When LaBiAs in P4/nmm is calculated with r2SCAN, the cell volume is 559.8 Å³ and the number of formula units Z is 6.
We ran r²SCAN+rVV10 on monoclinic CoMnPN3 in Cc and found that its cell volume is 251.3 Å³ and its number of atoms in the cell is 24.
When zinc(II) oxide is calculated with PET-MAD-S 1.6 (machine-learned potential), the cell volume (4 atoms) is 47.21 Å³.
When cubic lead hafnate in Pm-3m is calculated with PBE, the cell volume (Z = 1) is 70.69 Å³.
We ran MS-B86bl on orthorhombic HfPt2 in Cmcm and found that its cell volume (Z = 4) is 200.2 Å³.
We ran r2SCAN on Cs2In2O3 in P21/c and found that its cell volume is 619.6 Å³ and its number of formula units Z is 4.
We ran mBEEF on tetragonal MgZnGeS4 in I-4 and found that its cell volume is 312.1 Å³ and its number of formula units Z is 2.
We ran r2SCAN on rhombohedral Ba2CuO2Br in R-3m and found that its cell volume (hexagonal axes) is 470.3 Å³ and its number of atoms in the cell is 18.
When triclinic Cs2Bi2O5 in P1 is calculated with WC, the cell volume (Z = 1) is 213.4 Å³.
We ran N12 on SrHSeBr in P63mc and found that its cell volume (Z = 2) is 222.8 Å³.
We ran PBE on tetragonal Ni2TlS2 in I4/mmm and found that its cell volume (10 atoms) is 187.1 Å³ and its volume per atom is 18.71 Å³.
When Mg5HgSTe5 in Pmm2 is calculated with PBEsol (remark: doubtful: two programs disagree under PBEsol), the cell volume (12 atoms) is 377.0 Å³.